DFT results

Calculations on BaYAgTe2S in Cmcm, no. 63 with r2SCAN+rVV10 yield a centre of gravity of the occupied Te 5s states with respect to the top of the valence band of -10.52 eV, a Te 5p orbital occupancy per atom of 4.9, a centre of gravity of the occupied Te 5p states with respect to the top of the valence band of -2.00 eV, a S 3p orbital occupancy per atom of 5.0 and a centre of gravity of the occupied S 3p states with respect to the top of the valence band of -2.98 eV. Calculations on Li2AgSbSe4 in I-4, no. 82 with r2SCAN+rVV10 yield a centre of gravity of the occupied Se 4p states with respect to the top of the valence band of -2.10 eV. Calculations on RbTlSe3 in Cmc21 with r2SCAN+rVV10 yield a centre of gravity of the occupied Se 4p states with respect to the top of the valence band of -2.52 eV. Calculations on CaIn2Te4 in I422 with r2SCAN+rVV10 yield a centre of gravity of the occupied Te 5p states with respect to the top of the valence band of -1.93 eV. With r2SCAN+rVV10, we obtain for Tl2CdSe4 in I-4, no. 82 a centre of gravity of the occupied Se 4p states with respect to the top of the valence band of -2.03 eV. With r2SCAN+rVV10, we obtain for MgCdSn2As4 in I-4 a centre of gravity of the occupied As 4s states with respect to the top of the valence band of -10.54 eV, an As 4p orbital occupancy per atom of 4.1 and a centre of gravity of the occupied As 4p states with respect to the top of the valence band of -2.30 eV. With r2SCAN+U, we obtain for KNaCe2Br8 in P2/m, no. 10 a centre of gravity of the occupied Br 4p states with respect to the top of the valence band of -2.09 eV. Calculations on K2CaPbSb2 in Ibam, no. 72 with r2SCAN+rVV10 yield a centre of gravity of the occupied Sb 5s states with respect to the top of the valence band of -8.82 eV, a Sb 5p orbital occupancy per atom of 4.3 and a centre of gravity of the occupied Sb 5p states with respect to the top of the valence band of -1.99 eV. With r2SCAN+rVV10, we obtain for CsPaCl6 in F-43m, no. 216 a centre of gravity of the occupied Cl 3p states with respect to the top of the valence band of -1.12 eV. Calculations on Cs2SnBr5Cl in I4mm with r2SCAN+rVV10 yield a centre of gravity of the occupied Br 4p states with respect to the top of the valence band of -1.26 eV, a Cl 3p orbital occupancy per atom of 5.5 and a centre of gravity of the occupied Cl 3p states with respect to the top of the valence band of -1.79 eV. With r2SCAN+rVV10, we obtain for LaCuSnTeSe2 in Cmcm, no. 63 a centre of gravity of the occupied Sn 5s states with respect to the top of the valence band of -5.93 eV, a Sn 5p orbital occupancy per atom of 1.6, a Te 5s orbital occupancy per atom of 1.7, a centre of gravity of the occupied Te 5s states with respect to the top of the valence band of -10.87 eV, a Te 5p orbital occupancy per atom of 4.6 and a centre of gravity of the occupied Te 5p states with respect to the top of the valence band of -2.35 eV. With r2SCAN meta-GGA, we obtain for La2YScS6 in P21/c a centre of gravity of the occupied S 3p states with respect to the top of the valence band of -1.88 eV. With r2SCAN+rVV10, we obtain for YAgTe2 in P21/c, no. 14 a centre of gravity of the occupied Te 5p states with respect to the top of the valence band of -2.41 eV. Calculations on RbTl2AsBr6 in R-3 with r2SCAN+rVV10 yield a centre of gravity of the occupied As 4s states with respect to the top of the valence band of -9.26 eV, an As 4p orbital occupancy per atom of 2.4, a Br 4p orbital occupancy per atom of 5.4 and a centre of gravity of the occupied Br 4p states with respect to the top of the valence band of -1.52 eV. Calculations on Tl2AgAsSe4 in P1 with r2SCAN+rVV10 yield a centre of gravity of the occupied As 4s states with respect to the top of the valence band of -12.15 eV, an As 4p orbital occupancy per atom of 2.9, a Se 4p orbital occupancy per atom of 4.4 and a centre of gravity of the occupied Se 4p states with respect to the top of the valence band of -2.30 eV. Calculations on Bi4Te3Se3 in Cm, no. 8 with r2SCAN+rVV10 yield a centre of gravity of the occupied Te 5p states with respect to the top of the valence band of -2.26 eV, a Se 4p orbital occupancy per atom of 4.6 and a centre of gravity of the occupied Se 4p states with respect to the top of the valence band of -2.56 eV. With r2SCAN+rVV10, we obtain for BaPaBeAs3 in P21/m a centre of gravity of the occupied As 4s states with respect to the top of the valence band of -9.74 eV, an As 4p orbital occupancy per atom of 3.8 and a centre of gravity of the occupied As 4p states with respect to the top of the valence band of -1.75 eV. Calculations on MgCdSnCl6 in P-31c, no. 163 with r2SCAN+rVV10 yield a centre of gravity of the occupied Cl 3p states with respect to the top of the valence band of -2.57 eV. With r2SCAN+rVV10, we obtain for AgNpBr6 in C2/m a centre of gravity of the occupied Br 4p states with respect to the top of the valence band of -1.99 eV. Calculations on CuGaCr4S8 in F-43m, no. 216 with r2SCAN meta-GGA yield a centre of gravity of the occupied Cr 3d states with respect to the top of the valence band of -2.29 eV, a S 3p orbital occupancy per atom of 4.7 and a centre of gravity of the occupied S 3p states with respect to the top of the valence band of -3.38 eV. With r2SCAN meta-GGA, we obtain for CuGa3P2Se2 in P-4m2, no. 115 a centre of gravity of the occupied P 3p states with respect to the top of the valence band of -3.98 eV, a Se 4p orbital occupancy per atom of 4.6 and a centre of gravity of the occupied Se 4p states with respect to the top of the valence band of -3.86 eV. With r2SCAN+rVV10, we obtain for CaYAuTe3 in Pnma, no. 62 a centre of gravity of the occupied Te 5p states with respect to the top of the valence band of -2.64 eV.